Computed values

Crystal & Method & Remark & Separation work [J m-2] & Work of adhesion (capped at twice the metal surface energy) [J m-2] & Contact angle [degrees] \\
\hline
film of cobalt(0001) on silicon nitride (10$\bar{1}$0) (β-silicon nitride type) & r2SCAN+rVV10 & this method failed its lab check & 2.53 & 2.53 & 90 \\